osmium trioxide (#227); DFT (r2SCAN); magnetic moment per formula unit 0.00 μB
Gd2CuO4 (I4/mmm); WC (remark: other calculations of this phase find no net moment); net magnetic moment 13.98 μB per formula unit